Calculated properties

## Sc3Mg3PdGe2 [P-62m]
r²SCAN results
size of the Mg NMR quadrupolar coupling C_Q: 4.57 MHz
highest zero-field quadrupole resonance frequency of the Mg nuclei: 1.30 MHz
V_zz(Pd): 6.33 ×10²¹ V/m²
asymmetry parameter of the electric field gradient at Pd: 0.00
size of the Pd NMR quadrupolar coupling C_Q: 101 MHz
highest zero-field quadrupole resonance frequency of the Pd nuclei: 30.3 MHz